{"formula": "NaLiTlMgSbSe₄", "sg": "R3m, rhombohedral", "xc": "DD-r²SCANH with spin-orbit coupling", "lowest direct band-to-band transition energy minus band gap in DD-r2SCANH [eV]": 0.01}
{"formula": "barium tetratitanate", "sg": "Pmmn, orthorhombic", "xc": "DD-r²SCANH with spin-orbit coupling", "lowest direct band-to-band transition energy minus band gap in DD-r2SCANH [eV]": 0.25}